Computed values

r2SCAN+U gives YbCrTeO6 (No. 163) a mean Yb Bader volume of 12.7 Å3, a mean Cr Bader volume of 7.6 Å3, a mean Te Bader volume of 8.4 Å3 and a mean O Bader volume of 13.2 Å3.
DFT-r2SCAN gives K2HoWO4(PO4) (No. 73) a mean K Bader volume of 20.2 Å3, a mean Ho Bader volume of 12.4 Å3, a mean W Bader volume of 12.0 Å3, a mean P Bader volume of 2.7 Å3 and a mean O Bader volume of 16.9 Å3.
DFT-r2SCAN predicts that CaGe2NbO7 (No. 5) has a mean Ca Bader volume of 12.2 Å3, a mean Ge Bader volume of 7.8 Å3, a mean Nb Bader volume of 10.8 Å3 and a mean O Bader volume of 15.1 Å3.
r2SCAN+rVV10 predicts that Cu2CdGeTe3Se (No. 8) has a mean Cu Bader volume of 16.5 Å3, a mean Cd Bader volume of 23.3 Å3, a mean Ge Bader volume of 20.0 Å3, a mean Te Bader volume of 36.1 Å3 and a mean Se Bader volume of 29.4 Å3.
DFT-r2SCAN predicts that cesium platinum boride (CsPt2B2) (No. 12) has a mean Cs Bader volume of 40.2 Å3, a mean Pt Bader volume of 25.2 Å3 and a mean B Bader volume of 10.2 Å3.
DFT-r2SCAN predicts that terbium rhodium germanide (Tb3Rh4Ge13) (No. 223) has a mean Tb Bader volume of 16.2 Å3, a mean Rh Bader volume of 18.1 Å3 and a mean Ge Bader volume of 18.4 Å3.
DFT-r2SCAN predicts that Ba6Ge2O (No. 14) has a mean Ba Bader volume of 34.4 Å3, a mean Ge Bader volume of 53.4 Å3 and a mean O Bader volume of 17.5 Å3.
r2SCAN+U predicts that Sr2Cu2TeO6Br2 (No. 14) has a mean Sr Bader volume of 18.8 Å3, a mean Cu Bader volume of 9.8 Å3, a mean Te Bader volume of 8.5 Å3, a mean Br Bader volume of 39.8 Å3 and a mean O Bader volume of 13.5 Å3.
DFT-r2SCAN gives Pt5GeSb (No. 123) a mean Pt Bader volume of 18.0 Å3, a mean Ge Bader volume of 10.8 Å3 and a mean Sb Bader volume of 15.4 Å3.
r2SCAN+rVV10 predicts that calcium zirconium bismuth antimonide (Ca2Zr2BiSb) (No. 99) has a mean Ca Bader volume of 15.1 Å3, a mean Zr Bader volume of 22.1 Å3, a mean Bi Bader volume of 44.3 Å3 and a mean Sb Bader volume of 43.2 Å3.
DFT-r2SCAN predicts that Hf2Co3Ru intermetallic (No. 194) has a mean Hf Bader volume of 13.5 Å3, a mean Co Bader volume of 13.3 Å3 and a mean Ru Bader volume of 18.8 Å3.
DFT-r2SCAN predicts that Ti4Ta2C3As3 (C2/c) has a mean Ti Bader volume of 9.0 Å3, a mean Ta Bader volume of 12.6 Å3, a mean C Bader volume of 13.2 Å3 and a mean As Bader volume of 20.7 Å3.
DFT-r2SCAN predicts that RuIr6Zn intermetallic (No. 123) has a mean Ru Bader volume of 12.2 Å3, a mean Ir Bader volume of 15.1 Å3 and a mean Zn Bader volume of 9.4 Å3.
DFT-r2SCAN gives Sc3Rh4Ga intermetallic (No. 166) a mean Sc Bader volume of 9.7 Å3, a mean Rh Bader volume of 20.7 Å3 and a mean Ga Bader volume of 13.5 Å3.
DFT-r2SCAN gives BaNiNp2S4 (Cmcm) a mean Ba Bader volume of 26.0 Å3, a mean Ni Bader volume of 13.7 Å3, a mean Np Bader volume of 20.7 Å3 and a mean S Bader volume of 26.3 Å3.
r2SCAN+rVV10 predicts that AsSF (No. 11) has a mean As Bader volume of 17.8 Å3, a mean S Bader volume of 28.8 Å3 and a mean F Bader volume of 15.2 Å3.
DFT-r2SCAN gives Hf3Rh2IrGa3 intermetallic (No. 189) a mean Hf Bader volume of 13.4 Å3, a mean Rh Bader volume of 21.2 Å3, a mean Ir Bader volume of 21.7 Å3 and a mean Ga Bader volume of 14.9 Å3.
DFT-r2SCAN gives Sm3TaO7 (C2221) a mean Sm Bader volume of 15.4 Å3, a mean Ta Bader volume of 9.1 Å3 and a mean O Bader volume of 14.3 Å3.
DFT-r2SCAN gives La2Pd4Sn3Bi intermetallic (No. 115) a mean La Bader volume of 24.0 Å3, a mean Pd Bader volume of 22.7 Å3, a mean Sn Bader volume of 23.0 Å3 and a mean Bi Bader volume of 26.1 Å3.
DFT-r2SCAN gives CaNi4Ga6 (P-6m2) a mean Ca Bader volume of 13.4 Å3, a mean Ni Bader volume of 14.4 Å3 and a mean Ga Bader volume of 15.1 Å3.
DFT-r2SCAN predicts that RbSi2O4(OH) (No. 33) has a mean Rb Bader volume of 27.3 Å3, a mean H Bader volume of 1.2 Å3, a mean Si Bader volume of 2.8 Å3 and a mean O Bader volume of 18.5 Å3.
DFT-r2SCAN predicts that HfZrTiAg (P4mm) has a mean Hf Bader volume of 21.0 Å3, a mean Zr Bader volume of 20.6 Å3, a mean Ti Bader volume of 14.9 Å3 and a mean Ag Bader volume of 22.8 Å3.
DFT-r2SCAN gives Ir2Zn5Ga intermetallic (No. 71) a mean Ir Bader volume of 20.9 Å3, a mean Zn Bader volume of 13.8 Å3 and a mean Ga Bader volume of 13.8 Å3.
r2SCAN+rVV10 predicts that barium gallium telluride (BaGa2Te4) (No. 97) has a mean Ba Bader volume of 29.1 Å3, a mean Ga Bader volume of 16.9 Å3 and a mean Te Bader volume of 44.0 Å3.